Calculations on orthorhombic lead selenide PbSe (Cmcm, orthorhombic) with r²SCAN+rVV10 yield a m*_DOS,h of 0.81 m0, an effective density of states in the valence band at 300 K of 1.8e+19 cm^-3 and an E(VB) − E(VB−1) of 0.12 eV.
Calculations on Al2P4S13 (P-1) with r²SCAN+rVV10 yield a m*_DOS,h of 4.6 m0, an effective density of states in the valence band at 300 K of 2.5e+20 cm^-3 and an E(VB) − E(VB−1) of 0.01 eV.
Calculations on monoclinic strontium mercury chloride SrHg2Cl6 (C2/m, monoclinic) with r²SCAN+rVV10 yield a m*_DOS,h of 2.2 m0, an effective density of states in the valence band at 300 K of 7.9e+19 cm^-3 and an E(VB) − E(VB−1) of 0.00 eV.
With r²SCAN+rVV10, we obtain for M-SbOF a m*_DOS,h of 3.8 m0, an effective density of states in the valence band at 300 K of 1.8e+20 cm^-3 and an E(VB) − E(VB−1) of 0.00 eV.